[DFT (r2SCAN)] Pd3In4 (C2/m): cell volume V (Z = 2) = 296.0 Å³
[r2SCAN+rVV10] Mg₅TeSe₄ (I-4m2): unit-cell volume = 547.8 Å³, number of formula units Z = 2
[hybrid DFT (HSE06)] zinc beryllium molybdenum nitride Zn₂BeMoN₄ (Pmn2₁): unit cell volume (16 atoms) = 174.7 Å³, volume per atom = 10.92 Å³
[r2SCAN+D3] intermetallic LaV₂Al₂₀ (Fd-3m): volume of the unit cell = 2988 Å³, number of atoms in the cell = 184
[DFT (r2SCAN)] scandium yttrium selenide Sc₂YSe (R3m): unit cell volume (hexagonal axes, 12 atoms) = 307.1 Å³
[PBEsol+U] intermetallic GdIr₃ (Pm-3m): cell volume = 65.26 Å³, number of formula units Z = 1
[r2SCANh] Hg2SnSiAs4 (I-4): conventional cell volume = 415.8 Å³, number of formula units Z = 2
[r2SCAN+rVV10] lead thorium oxide PbTh₂O₅ (C2/m): cell volume V = 517.8 Å³, number of formula units Z = 4
[DFT (PBEsol)] intermetallic MoRhCu₄ (F-43m): unit cell volume (24 atoms) = 293.0 Å³, volume per atom = 12.21 Å³
[DFT (r2SCAN)] ZrPd2Pt (Cmcm): unit cell volume (Z = 4) = 257.8 Å³
[DFT (r2SCAN)] magnesium platinum silicide MgPtSi (Pnma): cell volume V (12 atoms) = 191.6 Å³
[DFT (r2SCAN)] intermetallic HfMoMn₄ (F-43m): unit cell volume = 356.9 Å³, number of atoms in the cell = 24